Calculated properties

| compound | symmetry | system | experiment | functional | remark | calculated band gap [eV] |
|---|---|---|---|---|---|---|
| AlN (aluminum nitride) | - | (0001) in-plane biaxial strain of -2.25%, no out-of-plane cell relaxation | unstrained AlN (P63mc): band gap = 6.02 eV (298 K, direct) | GW (G₀W₀@PBE) | - | 6.24 |
| CsAc$_2$CuS$_4$ | #63 | - | - | r2SCAN | - | 1.44 |
| VMoF6 | R-3 | - | - | r2SCAN+rVV10 | - | 0.55 |
| ScInN2 | P4/nmm | 2 + 2 superlattice | - | PBEsol | - | 0.41 |
| BeGe2F6 | C2 | - | - | HSE06 | - | 5.51 |
| CrO(AsO$_4$) | #85 | - | - | r2SCAN+U | - | 1.94 |
| ZnTe | F-43m | - | band gap = 2.25 eV (cubic, 300 K) | B3LYP | - | 2.57 |
| LiBGeO$_4$ | #82 | external pressure of 6 GPa | - | GW (G₀W₀@PBE) | - | 7.79 |
| Dy2S3 | Pnma | - | band gap = 1.77 eV (orthorhombic) | HSE06 | 4f levels left out | 1.34 |
| NaTl$_2$O$_2$F$_3$ | #166 | - | - | HSE06 | - | 1.75 |
| CuAsTe$_2$ | #156 | - | - | HSE06 | - | 0.89 |
| MnNiBeAl | #216 | - | - | r2SCAN | - | 0.00 |
| EuNi$_2$Sb$_2$ | #139 | - | - | PBE | - | 0.00 |
| Ga6N5P | P3m1 | +3% biaxial strain in the (0001) plane | - | PBEsol | - | 0.00 |
| CuCN (cuprous cyanide) | #160 | - | - | HSE06 | - | 3.64 |
| LiClO$_4$·H$_2$O | #1 | - | - | HSE06 | - | 7.97 |